Calculated properties

1. monoclinic BeGeAsP(010) (No. 9), GeAs termination above BeP: DFT (r2SCAN) calculated energy gap at the surface 0.55 eV
2. CaFeGaO4 (Cmcm), (010) surface, ending in half a plane of O over FeGa: r2SCAN+U calculated energy gap at the surface 2.16 eV
3. rhombohedral AgLaTeS(101̄7) (No. 166), S termination above Te: r2SCAN+rVV10 calculated energy gap at the surface 1.71 eV
4. orthorhombic silver chromium hafnium sulfide (AgCrHfS₄) (No. 74), (110)-oriented surface, half a plane of Ag termination above S: DFT (r2SCAN) calculated energy gap at the surface 1.05 eV